r2SCAN+rVV10 predicts that rhombohedral LaFeI<sub>3</sub>Cl<sub>3</sub> [No. 146] has a net magnetic moment μ of 0.00 μB per atom. r²SCAN predicts that TlClO3 [R3m] has a net magnetic moment μ of 0.00 μB per atom. r²SCAN gives cubic PtCd<sub>2</sub> [No. 225] a net magnetic moment μ of 0.00 μB per atom. r²SCAN predicts that NaCo2As2 [I4/mmm] has a net magnetic moment μ of 0.00 μB per atom. r2SCAN+rVV10 predicts that Na3AuS2 [R-3c] has a net magnetic moment μ of 0.00 μB per atom. r²SCAN predicts that orthorhombic Y<sub>2</sub>NiPt [No. 26] has a net magnetic moment μ of 0.00 μB per atom. PBE gives tetragonal EuRu<sub>4</sub>B<sub>4</sub> [No. 86] a net magnetic moment μ of 0.66 μB per atom. r²SCAN gives tetragonal Ra<sub>2</sub>IrH<sub>4</sub> [No. 139] a net magnetic moment μ of 0.00 μB per atom. r²SCAN gives tetragonal NaYS<sub>4</sub> [No. 125] a net magnetic moment μ of 0.00 μB per atom. r²SCAN gives Th2BiTe [Fm-3m] a net magnetic moment μ of 0.00 μB per atom. optB86b-vdW predicts that hexagonal TlBiS<sub>2</sub> [No. 187] has a net magnetic moment μ of 0.00 μB per atom. PBE predicts that tetragonal Ni<sub>4</sub>Be<sub>2</sub>Al<sub>3</sub> [No. 139] has a net magnetic moment μ of 0.00 μB per atom. r²SCAN gives tetragonal SrEuSe<sub>2</sub> [No. 141] a net magnetic moment μ of 1.75 μB per atom. r2SCAN+rVV10 predicts that trigonal Li<sub>3</sub>Y<sub>2</sub>As<sub>2</sub>P [No. 164] has a net magnetic moment μ of 0.00 μB per atom. HSE06 gives orthorhombic Li<sub>2</sub>CrO<sub>3</sub> [No. 71] a net magnetic moment μ of 0.33 μB per atom. rev-vdW-DF2 predicts that rhombohedral Pb<sub>5</sub>S<sub>4</sub>I<sub>2</sub> [No. 166] has a net magnetic moment μ of 0.00 μB per atom. PBEsol gives tetragonal Dy<sub>2</sub>Hg<sub>2</sub>Sn [No. 127] (remark: 4f moments left out) a net magnetic moment μ of 0.00 μB per atom. HSE06 gives LiAlSe2 [No. 122] a net magnetic moment μ of 0.00 μB per atom. r²SCAN gives BaBeNpN3 [Cmcm] a net magnetic moment μ of 0.33 μB per atom. r2SCAN+rVV10 predicts that orthorhombic BaSbAs [No. 63] has a net magnetic moment μ of 0.00 μB per atom. PBEsol gives rhombohedral CuCrS<sub>2</sub> [No. 160] a net magnetic moment μ of 0.00 μB per atom. r²SCAN predicts that tetragonal Mo<sub>4</sub>NiB<sub>3</sub> [No. 140] has a net magnetic moment μ of 0.00 μB per atom. r²SCAN predicts that PbLu2O4 [Pnma] has a net magnetic moment μ of 0.00 μB per atom. PBE gives tetragonal CoNiAl<sub>2</sub> [No. 123] ([100]–[001] shear strain: +1.5%) a net magnetic moment μ of 0.13 μB per atom. r2SCAN+rVV10 predicts that chalcopyrite BeCN<sub>2</sub> has a net magnetic moment μ of 0.00 μB per atom. r²SCAN predicts that tetragonal RbFeAlF<sub>7</sub> [No. 99] has a net magnetic moment μ of 0.00 μB per atom. r²SCAN predicts that hexagonal Zr<sub>7</sub>B<sub>10</sub>N<sub>2</sub> [No. 187] has a net magnetic moment μ of 0.00 μB per atom. r²SCAN gives rhombohedral K<sub>2</sub>Ni<sub>2</sub>(SeO<sub>3</sub>)<sub>3</sub> [No. 160] a net magnetic moment μ of 0.00 μB per atom. r2SCAN+rVV10 predicts that monoclinic ordered BaHf<sub>0.5</sub>Ti<sub>0.5</sub>Se<sub>3</sub> [No. 8] has a net magnetic moment μ of 0.00 μB per atom. PBE predicts that tetragonal Ba<sub>2</sub>TiRuO<sub>6</sub> [No. 123] (+1.5% biaxial strain in (100), no Poisson relaxation) (remark: doubtful) has a net magnetic moment μ of 0.07 μB per atom. r2SCAN+rVV10 gives TlInCl2 [Pmma] a net magnetic moment μ of 0.00 μB per atom. r²SCAN gives rhombohedral VBN<sub>2</sub> [No. 160] a net magnetic moment μ of 0.00 μB per atom.